Simulation summary

We ran PBE on AlB2-type TaB2 in P6/mmm and found that its volume of the conventional unit cell is 27.66 Å³ and its number of formula units Z is 1.
We ran PBEsol on CaLa2ZrO6 (calcium lanthanum zirconium oxide) in R3 and found that its volume of the conventional unit cell (hexagonal axes, Z = 3) is 441.7 Å³.
When ordered PtS0.5Se1.5 in P-1 is calculated with optB88-vdW (remark: doubtful: it relaxed to a cell whose proportions differ from the given one's by over 8%), the volume of the conventional unit cell (12 atoms) is 256.4 Å³ and the volume per atom is 21.36 Å³.
We ran PBEsol on CsHg2TlTe3Se in P1 and found that its volume of the conventional unit cell (8 atoms) is 303.0 Å³.
We ran r²SCAN+D3(BJ)-ATM on WPt2 intermetallic in Immm and found that its volume of the conventional unit cell is 90.65 Å³ and its number of formula units Z is 2.
We ran PET-OMAD-S (machine-learned potential) on ScTaP2 (scandium tantalum phosphide) in I41/amd and found that its volume of the conventional unit cell (Z = 4) is 264.6 Å³.
We ran r2SCAN on Ti6SiN4 in Cmcm and found that its volume of the conventional unit cell is 488.0 Å³, its number of formula units Z is 4 and its volume per atom is 11.09 Å³.
When WMoSe2S2 in P3m1 is calculated with LDA+SOC, the volume of the conventional unit cell is 109.1 Å³ and the number of atoms in the cell is 6.
We ran LDA on MoP (molybdenum phosphide) in P63/mmc and found that its volume of the conventional unit cell is 55.66 Å³ and its number of atoms in the cell is 4.
When Pb2SnTiO6 in P4mm is calculated with r2SCAN, the volume of the conventional unit cell is 132.6 Å³, the number of atoms in the cell is 10 and the volume per atom is 13.26 Å³.
We ran HSE06 on YLuO3 (yttrium lutetium oxide) in R3c and found that its volume of the conventional unit cell (hexagonal axes, Z = 6) is 422.4 Å³.
When ZnPt2In intermetallic in Pmm2 is calculated with HSE06, the volume of the conventional unit cell (Z = 1) is 64.37 Å³.
When Ga4As3N in P-43m is calculated with CHGNet 0.3.0 (machine-learned potential), the volume of the conventional unit cell is 164.5 Å³, the number of atoms in the cell is 8 and the volume per atom is 20.56 Å³.
When Mn(VO)2(PO4)2 in P21/c is calculated with r²SCAN+U, the volume of the conventional unit cell is 350.4 Å³ and the number of atoms in the cell is 30.
We ran PBEsol on wurtzite InSb and found that its volume of the conventional unit cell is 138.5 Å³, its number of atoms in the cell is 4 and its volume per atom is 34.63 Å³.
We ran r²SCAN+rVV10 on CuWS4 in C2/c and found that its volume of the conventional unit cell is 486.1 Å³ and its number of atoms in the cell is 24.
When Ba2Cu4Sn3Bi intermetallic in P-4m2 is calculated with PET-OMat-S (machine-learned potential), the volume of the conventional unit cell is 246.4 Å³ and the number of atoms in the cell is 10.
We ran r2SCAN on Pd7Al13 in Pm and found that its volume of the conventional unit cell is 322.0 Å³ and its number of formula units Z is 1.
We ran r²SCAN+U on Cs3Co2F9 (cesium cobalt fluoride) in C2/c and found that its volume of the conventional unit cell (Z = 4) is 1010 Å³.
When Ni6CuAl intermetallic in P4/mmm is calculated with r2SCAN, the volume of the conventional unit cell (8 atoms) is 86.64 Å³ and the volume per atom is 10.83 Å³.
We ran HSEsol on FrLuSiS4 in P212121 and found that its volume of the conventional unit cell (28 atoms) is 735.6 Å³ and its volume per atom is 26.27 Å³.
We ran r²SCAN+rVV10 on In3GaP4 in P-43m and found that its volume of the conventional unit cell (8 atoms) is 219.4 Å³.
When ThV2O6 (thorium vanadium oxide) in Cmmm is calculated with r2SCAN, the volume of the conventional unit cell (Z = 4) is 435.2 Å³.
When Hf3TaWReB4 in Pm is calculated with r2SCAN, the volume of the conventional unit cell (10 atoms) is 128.3 Å³.